Computed values

We ran r²SCAN with spin–orbit coupling on holes in Y4Te2SeS4 (C2/m) and found that its highest power factor over relaxation time (300 K) is 9.4 ×10¹⁰ W/(m K² s), its highest power factor over relaxation time (600 K) is 12 ×10¹⁰ W/(m K² s) and its highest power factor over relaxation time (900 K) is 10 ×10¹⁰ W/(m K² s).